DFT results

| formula | method | interfacial distance [angstrom] |
|---|---|---|
| Fe2P-structured Pd2Si(0001) covered by Zn(0001) | r²SCAN+rVV10 | 1.86 |
| Si-terminated X1 oxyorthosilicate-structured La2SiO5(010) covered by Cu(001) | r²SCAN+rVV10 | 1.71 |
| rock salt-structured NaF(001) covered by Mo(110) | r²SCAN+rVV10 | 2.47 |
| Cu3Au(111) on Mg-ended KMgF3(001) (cubic perovskite structure) | r²SCAN+rVV10 | 2.52 |
| C49-structured ZrSi2(111) covered by TiAl(101) | r²SCAN+rVV10 | 1.84 |
| zircon-structured HfSiO4(100) covered by Pb(111) | r²SCAN+rVV10 | 2.41 |
| Al2O3(01−12) (corundum type) covered by Pd(111) | r²SCAN+rVV10 | 2.07 |